Calculated properties

YMoBO6 (space group No. 4) was studied in r2SCAN+rVV10, where its magnetic moment per formula unit equals 0.00 μB.
Pr2O2Te (space group No. 139) was studied in PBEsol+SOC (remark: other calculations of this phase find no net moment), where its net magnetisation per formula unit equals 3.91 μ_B.
Li4CaMg2Si2N6 (space group No. 12) was studied in r2SCAN, where its magnetic moment equals 0.00 μB per formula unit.
Ti3Zn2O (space group P4132) was studied in r2SCAN (remark: the magnetic order is undecided), where its total magnetic moment equals 1.57 μB per formula unit.
Sr2FePbO6 (space group No. 87) was studied in vdW-DF-cx (remark: not the ground state), where its magnetic moment equals 3.15 μB/formula unit.
KCuZrTeSe2 (space group No. 62) was studied in r2SCAN, where its magnetic moment equals 0.00 μB per formula unit.
Within r2SCAN+rVV10, Tl2CuVSe4 (space group No. 15) is found to have a total spin moment of 0.00 μB per formula unit.
Within r2SCAN, Ni5Si3 (space group No. 55) is found to have a magnetic moment of 0.00 μB per formula unit.